According to r²SCAN+rVV10, a cubic Nb3Pt (110)/cubic PbSe (110) junction has a shortest distance across the interface of 2.57 angstrom.
According to r²SCAN+rVV10, a cubic RuAl (100)/orthorhombic La4O4Se3 (100) junction has a shortest distance across the interface of 2.05 angstrom and an interface dipole potential step ΔV of 0.803 eV.
At the r²SCAN+rVV10 level, a CuAu-type NbIr (100)/monoclinic Cu2GeSe3 (010) junction shows a shortest distance across the interface of 2.56 angstrom and an interface dipole potential step ΔV of -1.09 eV.
At the r²SCAN+rVV10 level, a hexagonal MnBi (10-10)/orthorhombic inverse perovskite Sr3SiO (100) junction shows a shortest distance across the interface of 3.38 angstrom and an interface dipole potential step ΔV of 2.25 eV.